Formula  Symmetry  Case  Method  Remark  Result
NiIrSi  F-43m  -  r2SCAN meta-GGA  metallic, and in good metals electrons carry most of the heat  Wiedemann–Franz electronic thermal conductivity at room temperature 170 W m⁻¹ K⁻¹; B/G 2.66; longitudinal sound velocity 5.52 km s⁻¹; shear sound velocity 2.76 km s⁻¹; mean sound velocity vm 3.10 km s⁻¹; Debye temperature 388 K; minimum lattice contribution to the thermal conductivity 1.1 W m⁻¹ K⁻¹
(110)-oriented K₃CrH₆ surface  Fm3̄m  8.9 Å thick film  r2SCAN+rVV10  -  surface ionisation energy 4.1 eV
(101)-oriented Si₂BAs surface  I4̄2d  Si-terminated, with As beneath, from the bulk band edges  r2SCAN meta-GGA  -  surface electron affinity (EA) 4.5 eV
V₅Ru  Cmmm  +1.5% isotropic strain within the (100) plane  DFT (PBEsol)  -  lowest q = 0 optical phonon frequency ν_opt (minus sign if imaginary) 208.9 cm⁻¹
(010)-oriented SrV₄O₁₀ surface  P1̄  VO₂-terminated, with O beneath, from the bulk band edges  r2SCAN+U  -  surface ionisation energy 5.8 eV
LiGaCr₄Se₈  F4̄3m  -  r2SCAN meta-GGA  -  distance to the convex hull 0.0 meV/atom; crystal binding energy relative to isolated atoms 3.67 eV per atom; density 5.15 g/cm3
Mg2OS  Pmmn  electrons  r2SCAN+SOC  -  maximum PF/τ at room temperature 4.7 ×10¹⁰ W/(m K² s); maximum PF/τ at 600 K 17 ×10¹⁰ W/(m K² s); maximum PF/τ at 900 K 37 ×10¹⁰ W/(m K² s)
Ba₄AuBi₂  R3̄m  -  r2SCAN+rVV10  -  average Bader charge of Ba 1.20 e; average Bader charge of Au -1.14 e; average Bader charge of Bi -1.83 e